Simulation summary

According to r²SCAN+rVV10, amorphous BC (atomic ratio B:C = 35:65, 2.583 g/cm3) (remark: a learned potential made the glass) has a hydrostatic pressure of 3.2 GPa. According to HSE06, 2H delafossite YCuO2 (-1.5% biaxial strain in the (0001) plane) has a computed minimum vertical band gap of 4.136 eV, a median photon energy of the optical transitions of 9.093 eV, a strain energy per atom of 4.888 meV per atom and a mean biaxial stress (tension positive) of -3.253 GPa. At the r²SCAN + SOC level, p-type conduction in magnesium diselenite in Pbcn, No. 60 shows a Seebeck coefficient S at T = 600 K and doping concentration 1e+18 cm⁻³ of 656 μV/K, a Seebeck coefficient S at T = 600 K and doping concentration 1e+19 cm⁻³ of 458 μV/K, a Seebeck coefficient S at T = 600 K and doping concentration 1e+20 cm⁻³ of 264 μV/K and a Seebeck coefficient S at T = 600 K and doping concentration 1e+21 cm⁻³ of 96 μV/K. At the r²SCAN+rVV10 level, AgGaSnSe4 in I-4, No. 82 shows a computed direct band gap of 1.31 eV and a computed fundamental gap including spin–orbit effects of 1.21 eV. As measured, AgGaSnSe4 (tetragonal) has a band gap of 1.7 eV. According to r²SCAN, HfZrCoSi2 in C2/m has a C11 of 308 GPa, a C12 of 127 GPa, a C13 of 80.3 GPa, a C22 of 271 GPa, a C23 of 93.4 GPa and a C33 of 321 GPa. At the r²SCAN level, Sc2Pt2Bi in P4/mbm, No. 127 shows an EFG tensor eigenvalue V_zz for Sc of 4.31 ×10²¹ V/m², an asymmetry parameter of the electric field gradient at Sc of 0.45, a Sc quadrupolar coupling constant C_Q (absolute value) of 22.9 MHz, a highest Sc NQR frequency of 4.81 MHz, an EFG tensor eigenvalue V_zz for Bi of 7.87 ×10²¹ V/m² and an asymmetry parameter of the electric field gradient at Bi of 0.00. According to r²SCAN, Mg2La on β-Ga2O3(001) has an interface energy of -3.96 J m-2. According to r²SCAN, Zr2BiS in R3m has an optical absorption per unit volume of a small spherical particle in water between 400 and 700 nm of 14 μm²/μm³ and an optical absorption per unit volume of a small spherical particle in water between 700 and 1350 nm of 4.4 μm²/μm³.